{"formula": "SrZn2P2", "sg": "P-3m1", "xc": "r2SCAN+rVV10", "unit cell volume (5 atoms) [Å³]": 101.2}